Computed values

| compound | space group | method | remark | energy relative to the P2/m order [meV/atom] |
|---|---|---|---|---|
| triclinic Rb$_2$PbHfSe$_4$ | P1 | B3PW91 | doubtful: it includes the strain energy of another functional's geometry | -8.186 |